First-principles data

Q: What does r2SCAN meta-GGA give for Nb$_{2}$TaCN$_{2}$ (Amm2, no. 38)?
A: The unit cell volume (Z = 2) is 132.6 Å³.

Q: What does DFT (PBE) give for Fe$_{4}$Co$_{3}$Ni (Im$\bar{3}$m, no. 229)?
A: The unit cell volume is 184.0 Å³ and the number of atoms in the cell is 16.

Q: What does r2SCAN meta-GGA give for ScZn$_{2}$SbS$_{3}$O$_{3}$ (P1, no. 1)?
A: The unit cell volume is 156.4 Å³ and the number of atoms in the cell is 10.

Q: What does r2SCAN meta-GGA give for Fe$_{3}$Ga$_{2}$ (C2/m, no. 12)?
A: The unit cell volume is 273.6 Å³ and the number of atoms in the cell is 20.

Task: estimate the r2SCAN meta-GGA result for chalcopyrite CuGaSe$_{2}$.
Answer: unit cell volume (Z = 4) 349.4 Å³

Task: estimate the HSE06 hybrid DFT result for AgMn$_{2}$GaTe$_{4}$ (I$\bar{4}$2m, no. 121) (remark: not the ground state).
Answer: unit cell volume 509.1 Å³ and number of atoms in the cell 16

Q: What does PBE+U give for KNiP$_{3}$O$_{9}$ (R3, no. 146)?
A: The unit cell volume (hexagonal axes, Z = 3) is 642.2 Å³.

Q: What does r2SCAN meta-GGA give for V$_{2}$MnRu$_{5}$ (I4/mmm, no. 139)?
A: The unit cell volume is 214.9 Å³ and the number of formula units Z is 2.

Task: estimate the DFT (PBEsol) result for CaSnO2S (P4mm).
Answer: unit cell volume 84.65 Å³ and number of atoms in the cell 5

Q: What does r2SCAN meta-GGA give for NaAg$_{5}$Po$_{2}$F$_{2}$ (I4/mmm, no. 139)?
A: The unit cell volume (20 atoms) is 410.4 Å³ and the volume per atom is 20.52 Å³.

Q: What does SevenNet-0 (machine-learned potential) give for PbCd$_{5}$Te$_{6}$ (R3, no. 146)?
A: The unit cell volume (hexagonal axes) is 1372 Å³ and the number of atoms in the cell is 36.

Task: estimate the r2SCAN meta-GGA result for NiB$_{8}$ (C2/m, no. 12).
Answer: unit cell volume (144 atoms) 1086 Å³